DFT results

GaV2O4 in I41/amd was studied in r2SCAN+U, where its unit-cell volume equals 294.0 Å³, its number of atoms in the cell equals 28 and its volume per atom equals 10.50 Å³. Within LDA, Co2MnGe in Fm-3m is found to have a conventional cell volume (16 atoms) of 175.2 Å³ and a volume per atom of 10.95 Å³. Ge$_{2}$Sn$_{3}$Si$_{3}$ in R3m was studied in GFN1-xTB (tight binding), where its unit cell volume (hexagonal axes) equals 635.5 Å³, its number of atoms in the cell equals 24 and its volume per atom equals 26.48 Å³. Within MACE-MPA-0 (machine-learned potential), NiPt in Pm-3m is found to have a volume of the unit cell of 27.06 Å³, a number of formula units Z of 1 and a volume per atom of 13.53 Å³. BaSrHgSb$_{2}$ in Cmc2$_{1}$ was studied in PBEsol, where its conventional cell volume equals 677.9 Å³ and its number of formula units Z equals 4. Within r2SCAN+rVV10, SiCCl2F6 in P21 is found to have a volume of the conventional unit cell of 334.2 Å³ and a number of formula units Z of 2. Within r2SCAN+rVV10, Ni3SiSe in P21/m is found to have a volume of the unit cell of 133.6 Å³, a number of atoms in the cell of 10 and a volume per atom of 13.36 Å³. Within HSE06, LaZrPd$_{2}$Sb$_{2}$ in P$\bar{3}$m1 is found to have a cell volume of 134.4 Å³ and a number of atoms in the cell of 6. Y2Hf2Ir3 in R-3m was studied in r2SCAN, where its volume of the unit cell (hexagonal axes) equals 438.1 Å³ and its number of atoms in the cell equals 21. TaNb2MoAs4 in P1 was studied in PBEsol, where its cell volume equals 134.1 Å³, its number of formula units Z equals 1 and its volume per atom equals 16.76 Å³. Within HSE06, Hf$_{2}$Co$_{3}$Si in P6$_{3}$/mmc is found to have a volume of the conventional unit cell (Z = 2) of 159.9 Å³. Within rVV10, lithium yttrium fluoride (LiYF$_{4}$) in I4$_{1}$/a is found to have a cell volume (Z = 4) of 291.8 Å³. Within LAK, CdSc2S4 in Fd-3m is found to have a unit-cell volume (Z = 8) of 1286 Å³. Within PBEsol, MgY$_{2}$F$_{8}$ in C2/m is found to have a unit cell volume of 282.8 Å³ and a number of atoms in the cell of 22. MgYAu$_{2}$ in P4/mmm was studied in r2SCAN, where its conventional cell volume (4 atoms) equals 81.22 Å³ and its volume per atom equals 20.30 Å³. Sc$_{4}$BiSb$_{3}$ in Cmmm was studied in r2SCAN, where its cell volume (Z = 2) equals 413.7 Å³. NbSnSSe$_{3}$ in P3m1 was studied in HSE06+D3(BJ), where its conventional cell volume (Z = 1) equals 130.0 Å³. Within LDA, B3 beryllium telluride is found to have a unit cell volume (8 atoms) of 171.6 Å³. C$_{12}$H$_{11}$Cl$_{2}$N$_{5}$O$_{2}$ in P$\bar{1}$ was studied in r2SCAN+rVV10, where its cell volume V equals 672.6 Å³ and its number of atoms in the cell equals 64. BaGe3O4 in P-62c was studied in PBEsol, where its conventional cell volume (16 atoms) equals 265.9 Å³. AgCuHgSiSe$_{4}$ in I$\bar{4}$ was studied in r2SCAN, where its volume of the conventional unit cell (Z = 2) equals 385.7 Å³. TaNbAsP in Imm2 was studied in PBEsol, where its unit cell volume (8 atoms) equals 130.3 Å³ and its volume per atom equals 16.28 Å³. Within r2SCAN, ScCoGa$_{2}$ in Cmcm is found to have a unit cell volume of 244.0 Å³ and a number of atoms in the cell of 16. tantalum disilicide (TaSi$_{2}$) in Cmcm was studied in r2SCAN, where its unit cell volume equals 179.1 Å³ and its number of formula units Z equals 4.